Calculated properties

Ruddlesden-Popper Sr₃Mo₂O₇ (I4/mmm) was studied in Meep, on r2SCAN, where its dense-line contrast of the mask equals 99.9 % and its mask ΔBF between two pitches equals 15.8 nm. Within Meep, on r2SCAN, PrPdGa (Pnma) is found to have a dense-line contrast of the mask of 94.6 % and a mask ΔBF between two pitches of 10.5 nm. Within Meep, on r2SCAN, Ti₃O₅ (Cmcm) is found to have a dense-line contrast of the mask of 100 % and a mask ΔBF between two pitches of 11.5 nm. Ca₇Tl₃N₂ (Cmmm) was studied in Meep, on r2SCAN, where its dense-line contrast of the mask equals 95.5 % and its mask ΔBF between two pitches equals 13.0 nm. Within Meep, on r2SCAN, Ti6CrCo5 (Cmmm) is found to have a dense-line contrast of the mask of 92.4 % and a mask ΔBF between two pitches of 15.1 nm. Within Meep, on r2SCAN, MnRhSn (P6₃/mmc) is found to have a dense-line contrast of the mask of 96.6 % and a mask ΔBF between two pitches of 5.8 nm.